Simulation summary

Q: What does r2SCAN+rVV10 give for CsLi3Sn4Br12 (Im-3)?
A: The energy above hull is 75 meV/atom, the cohesive energy is 3.03 eV/atom, the density is 4.13 g/cm³ and the formation energy with spin-orbit coupling is -1.160 eV/atom.

Q: What does r2SCAN meta-GGA give for NaEuP2O7 (P2_1/c, No. 14)?
A: The energy above hull is 0.0 meV/atom, the cohesive energy is 5.44 eV/atom and the density is 4.18 g/cm³.

Q: What does r2SCAN meta-GGA give for Ruddlesden-Popper Sr2SnO4 (I4/mmm, No. 139)?
A: The energy above hull is 6 meV/atom, the cohesive energy is 5.24 eV/atom, the density is 5.72 g/cm³ and the formation energy with spin-orbit coupling is -2.633 eV/atom.

Task: estimate the r2SCAN+U result for RbSr2Cr2F11 (rubidium strontium chromium fluoride) (I4/mmm, No. 139).
Answer: energy above hull 4 meV/atom and density 3.88 g/cm³